{"compound": "D022 VPt3", "space_group": "I4/mmm", "method": "DFT-HSE06", "unit cell volume [Å³]": 119.0, "number of atoms in the cell": 8}
{"compound": "InAl5PAs5", "space_group": "Pm", "method": "DFT-r2SCAN", "unit cell volume [Å³]": 279.4, "number of atoms in the cell": 12, "volume per atom [Å³]": 23.29}
{"compound": "Fe3ReY2", "space_group": "R-3m", "method": "DFT-r2SCAN", "unit cell volume (hexagonal axes, 18 atoms) [Å³]": 306.9, "volume per atom [Å³]": 17.05}
{"compound": "Ru2Hf2AsP", "space_group": "P-6", "method": "MACE-MPA-0 (machine-learned potential)", "unit cell volume [Å³]": 281.9, "number of formula units Z": 3}
{"compound": "SnBiLaS5", "space_group": "P2/m", "method": "r2SCAN+rVV10", "unit cell volume [Å³]": 1825, "number of formula units Z": 10}
{"compound": "Sn2Pb2MgSe5", "space_group": "Imm2", "method": "PET-OMat-S (machine-learned potential)", "unit cell volume (Z = 2) [Å³]": 549.1}
{"compound": "AgLi3S2", "space_group": "I-42d", "method": "r2SCANh", "unit cell volume (Z = 4) [Å³]": 396.2}
{"compound": "TaBiBa2O6", "space_group": "Amm2", "method": "DFT-r2SCAN", "unit cell volume (20 atoms) [Å³]": 338.1}
{"compound": "AlGaSc2N4", "space_group": "P4mm", "method": "HISS", "unit cell volume [Å³]": 80.43, "number of formula units Z": 1, "volume per atom [Å³]": 10.05}
{"compound": "AgLiCl2", "space_group": "R-3m", "method": "r2SCAN+rVV10", "unit cell volume (hexagonal axes, Z = 3) [Å³]": 224.8, "volume per atom [Å³]": 18.73}
{"compound": "VAg3Te4", "space_group": "P-43m", "method": "AM05", "unit cell volume (8 atoms) [Å³]": 259.5}
{"compound": "TaTbO4", "space_group": "P2/c", "method": "DFT-r2SCAN", "unit cell volume (12 atoms) [Å³]": 148.1}
{"compound": "Co3Fe2", "space_group": "I4/mmm", "method": "OFR2", "unit cell volume [Å³]": 110.1, "number of formula units Z": 2}
{"compound": "SnHfSe4", "space_group": "P-3m1", "method": "PET-OMAD-S+D3(BJ) (machine-learned potential)", "unit cell volume (6 atoms) [Å³]": 140.3}
{"compound": "MgFeMnV", "space_group": "F-43m", "method": "MS-PBEl", "remark": "doubtful", "unit cell volume [Å³]": 235.8, "number of atoms in the cell": 16}
{"compound": "CrRhTlO6", "space_group": "P312", "method": "SevenNet-0 (machine-learned potential)", "unit cell volume [Å³]": 108.9, "number of formula units Z": 1}
{"compound": "ordered CdSe0.75S0.25", "space_group": "Pmn21", "method": "r2SCAN+rVV10", "unit cell volume (16 atoms) [Å³]": 440.5, "volume per atom [Å³]": 27.53}
{"compound": "MoSi2-type AlAu2", "space_group": "I4/mmm", "method": "DFT (LDA)", "unit cell volume [Å³]": 94.39, "number of formula units Z": 2}
{"compound": "Pb3Sr", "space_group": "Pm-3m", "method": "r2SCAN+rVV10", "unit cell volume (4 atoms) [Å³]": 122.4}
{"compound": "berndtite (SnS2)", "space_group": "P-3m1", "method": "PET-OMat-S+D3(BJ) (machine-learned potential)", "unit cell volume (3 atoms) [Å³]": 67.82, "volume per atom [Å³]": 22.61}
{"compound": "SrNi2Al", "space_group": "R-3m", "method": "PET-OMat-S (machine-learned potential)", "unit cell volume (hexagonal axes) [Å³]": 238.3, "number of formula units Z": 3}
{"compound": "CrB-type NiB", "method": "DFT-r2SCAN", "unit cell volume (8 atoms) [Å³]": 63.17}
{"compound": "Hg4SnSe4Te", "space_group": "R3m", "method": "r2SCAN+rVV10", "remark": "doubtful: two programs disagree under rVV10", "unit cell volume (hexagonal axes, Z = 3) [Å³]": 739.0}
{"compound": "W2O3", "space_group": "R-3c", "method": "r2SCAN+U", "unit cell volume (hexagonal axes, 30 atoms) [Å³]": 349.8}